With DFT (r2SCAN), we obtain for Ca₂Pt₄Al₃ (space group #64) a L* (CIELAB colour) of 80, an a* coordinate in CIELAB color space of 1, a CIE 1976 b* coordinate of 8 and a CIELAB chroma of 8.